Within r²SCAN, Ba3Au4Al2 (space group C2/m) is found to have an interband ε2 (3 eV) of 6.3 and an interband ε2 (5 eV) of 6.4.
Ca1 Co3 Si2 (space group P6/mmm, no. 191) was studied in r²SCAN, where its interband ε2 (3 eV) equals 6.3 and its interband ε2 (5 eV) equals 8.0.
Sr2Mg (space group I4/mmm) was studied in r²SCAN, where its interband ε2 (0.5 eV) equals 58, its interband ε2 (0.75 eV) equals 25, its interband ε2 (1 eV) equals 20, its interband ε2 (1.25 eV) equals 17, its interband ε2 (1.5 eV) equals 8.9 and its interband ε2 (2 eV) equals 5.7.
Within r²SCAN, Ca1 Cu2 Sn2 (space group C2/m, no. 12) is found to have an interband ε2 (0.5 eV) of 19, an interband ε2 (0.75 eV) of 19, an interband ε2 (1 eV) of 18, an interband ε2 (1.25 eV) of 14, an interband ε2 (1.5 eV) of 14 and an interband ε2 (2 eV) of 17.
Within r2SCAN+rVV10, Ba1 O1 Sb2 Sc2 (space group P4/mmm, no. 123) is found to have an interband ε2 (0.5 eV) of 7.0, an interband ε2 (0.75 eV) of 8.8, an interband ε2 (1 eV) of 8.3, an interband ε2 (1.25 eV) of 8.4, an interband ε2 (1.5 eV) of 7.3 and an interband ε2 (2 eV) of 7.0.
Within r²SCAN, Ag3 Pt5 (space group C2/m, no. 12) is found to have an interband ε2 (3 eV) of 10 and an interband ε2 (5 eV) of 5.0.
Au1 S1 Zr3 (space group Cmcm, no. 63) was studied in r²SCAN, where its interband ε2 (3 eV) equals 11 and its interband ε2 (5 eV) equals 7.6.
Pd1 Pt1 Sr6 (space group R-3, no. 148) was studied in r²SCAN, where its interband ε2 (3 eV) equals 3.1 and its interband ε2 (5 eV) equals 2.0.
Within r²SCAN, Ga2 Pt3 Sc1 (space group P6₃/mmc, no. 194) is found to have an interband ε2 (3 eV) of 15 and an interband ε2 (5 eV) of 9.3.
Co4 Ge12 In1 Yb7 (space group P4/m, no. 83) was studied in r²SCAN, where its interband ε2 (0.5 eV) equals 66, its interband ε2 (0.75 eV) equals 35, its interband ε2 (1 eV) equals 27, its interband ε2 (1.25 eV) equals 20, its interband ε2 (1.5 eV) equals 19 and its interband ε2 (2 eV) equals 15.
Within r²SCAN, Fe1 Ir1 Ni1 Ti1 (space group Pmmm, no. 47) is found to have an interband ε2 (3 eV) of 23 and an interband ε2 (5 eV) of 7.7.
Ca1 Rh4 Y1 (space group F-43m, no. 216) was studied in r²SCAN, where its interband ε2 (0.5 eV) equals 47, its interband ε2 (0.75 eV) equals 54, its interband ε2 (1 eV) equals 54, its interband ε2 (1.25 eV) equals 60, its interband ε2 (1.5 eV) equals 53 and its interband ε2 (2 eV) equals 18.
Within r²SCAN, B1 Ga2 Ir2 Sr1 (space group P4/mmm, no. 123) is found to have an interband ε2 (0.5 eV) of 13, an interband ε2 (0.75 eV) of 11, an interband ε2 (1 eV) of 13, an interband ε2 (1.25 eV) of 23, an interband ε2 (1.5 eV) of 13 and an interband ε2 (2 eV) of 16.
Within r²SCAN, In5 Pt2 Zr4 (space group P2/m, no. 10) is found to have an interband ε2 (3 eV) of 15 and an interband ε2 (5 eV) of 12.
Within r²SCAN, Ta4GeC2As (space group P-6m2) is found to have an interband ε2 (0.5 eV) of 46, an interband ε2 (0.75 eV) of 28, an interband ε2 (1 eV) of 30, an interband ε2 (1.25 eV) of 37, an interband ε2 (1.5 eV) of 32 and an interband ε2 (2 eV) of 26.
Within r²SCAN, Mg1 Sn6 Sr1 (space group Amm2, no. 38) is found to have an interband ε2 (3 eV) of 13 and an interband ε2 (5 eV) of 4.2.
Within r²SCAN, Y2CoNiGe4 (space group Amm2) is found to have an interband ε2 (0.5 eV) of 42, an interband ε2 (0.75 eV) of 31, an interband ε2 (1 eV) of 22, an interband ε2 (1.25 eV) of 18, an interband ε2 (1.5 eV) of 14 and an interband ε2 (2 eV) of 14.
Within r²SCAN, C1 F1 La2 (space group R-3m, no. 166) is found to have an interband ε2 (3 eV) of 4.6 and an interband ε2 (5 eV) of 4.4.
Al20 Ce1 V2 (space group Fd-3m, no. 227) was studied in r²SCAN, where its interband ε2 (0.5 eV) equals 139, its interband ε2 (0.75 eV) equals 120, its interband ε2 (1 eV) equals 85, its interband ε2 (1.25 eV) equals 58, its interband ε2 (1.5 eV) equals 44 and its interband ε2 (2 eV) equals 23.
Ca2 Rh4 Sb3 Sc1 (space group P-4m2, no. 115) was studied in r²SCAN, where its interband ε2 (0.5 eV) equals 65, its interband ε2 (0.75 eV) equals 42, its interband ε2 (1 eV) equals 22, its interband ε2 (1.25 eV) equals 19, its interband ε2 (1.5 eV) equals 13 and its interband ε2 (2 eV) equals 12.
Within r²SCAN, Ca2Mg3Ir2 (space group C2/m) is found to have an interband ε2 (0.5 eV) of 60, an interband ε2 (0.75 eV) of 54, an interband ε2 (1 eV) of 34, an interband ε2 (1.25 eV) of 22, an interband ε2 (1.5 eV) of 22 and an interband ε2 (2 eV) of 13.
Within r²SCAN, Al2 Au4 La1 Mg1 (space group R-3m, no. 166) is found to have an interband ε2 (0.5 eV) of 80, an interband ε2 (0.75 eV) of 61, an interband ε2 (1 eV) of 46, an interband ε2 (1.25 eV) of 30, an interband ε2 (1.5 eV) of 18 and an interband ε2 (2 eV) of 14.
Within r²SCAN, Ge4 La2 Pt3 Sc1 (space group P-4m2, no. 115) is found to have an interband ε2 (0.5 eV) of 61, an interband ε2 (0.75 eV) of 29, an interband ε2 (1 eV) of 20, an interband ε2 (1.25 eV) of 19, an interband ε2 (1.5 eV) of 18 and an interband ε2 (2 eV) of 15.
In1 Ir4 Sn3 Sr2 (space group P-4m2, no. 115) was studied in r²SCAN, where its interband ε2 (3 eV) equals 8.7 and its interband ε2 (5 eV) equals 4.9.
B2 Ni13 Tb3 (space group P6/mmm, no. 191) was studied in r²SCAN, where its interband ε2 (3 eV) equals 12 and its interband ε2 (5 eV) equals 6.8.
Au3 Pd2 Sn2 (space group C2/m, no. 12) was studied in r²SCAN, where its interband ε2 (3 eV) equals 11 and its interband ε2 (5 eV) equals 6.5.
Sc3RuC4 (space group C2/m) was studied in r²SCAN, where its interband ε2 (0.5 eV) equals 9.9, its interband ε2 (0.75 eV) equals 12, its interband ε2 (1 eV) equals 11, its interband ε2 (1.25 eV) equals 23, its interband ε2 (1.5 eV) equals 20 and its interband ε2 (2 eV) equals 15.
Within r²SCAN, Sc4 Zr1 (space group I4/m, no. 87) is found to have an interband ε2 (3 eV) of 9.9 and an interband ε2 (5 eV) of 3.4.
Within r²SCAN, L21 Au₂HfIn is found to have an interband ε2 (3 eV) of 13 and an interband ε2 (5 eV) of 8.5.
Within r²SCAN, Zr4FeRh (space group I422) is found to have an interband ε2 (0.5 eV) of 114, an interband ε2 (0.75 eV) of 78, an interband ε2 (1 eV) of 54, an interband ε2 (1.25 eV) of 42, an interband ε2 (1.5 eV) of 33 and an interband ε2 (2 eV) of 21.
Within r²SCAN, HfPd2Zn (space group Pmmn) is found to have an interband ε2 (3 eV) of 13 and an interband ε2 (5 eV) of 11.
SrIr2Al2 (space group I4/mmm) was studied in r²SCAN, where its interband ε2 (3 eV) equals 14 and its interband ε2 (5 eV) equals 6.0.